PET-MAD-S 1.6 (machine-learned potential) run on PbGe4SeTe4 in I4/mmm finished: cell volume (20 atoms) = 549.2 Å³
N12 run on ZnGe2O5 in C2/c finished: cell volume = 358.1 Å³, number of atoms in the cell = 32, volume per atom = 11.19 Å³
r2SCAN+D3(BJ) run on ZrBr2I2 in C2/c finished: cell volume (Z = 4) = 736.4 Å³
DFT (r2SCAN) run on Zn5CdSiO8 in Immm finished: cell volume (Z = 2) = 317.7 Å³, volume per atom = 10.59 Å³
DFT (PBEsol) run on LiAgAl2Se4 in I-42m finished: cell volume (Z = 2) = 372.1 Å³
DFT (r2SCAN) run on La21Fe8Si7C12 in Fm-3m finished: cell volume = 4212 Å³, number of formula units Z = 4
DFT (r2SCAN) run on MoP2 in C2/m finished: cell volume = 175.7 Å³, number of formula units Z = 4
DFT (r2SCAN) run on Th3OsC3 in P4/mmm finished: cell volume (7 atoms) = 131.5 Å³, volume per atom = 18.79 Å³
MACE-MPA-0+D3(BJ) (machine-learned potential) run on Mg2Cd2Se3Te in R3m finished: cell volume (hexagonal axes) = 696.7 Å³, number of formula units Z = 3
DFT (PBEsol) run on Cu6InSn in Fm-3m finished: cell volume (Z = 4) = 438.0 Å³, volume per atom = 13.69 Å³
DFT (PBEsol) run on Sr3SiS in P3m1 finished: cell volume (Z = 1) = 167.2 Å³
MACE-MPA-0 (machine-learned potential) run on GaAl2N3 in Cmc21 finished: cell volume (24 atoms) = 264.4 Å³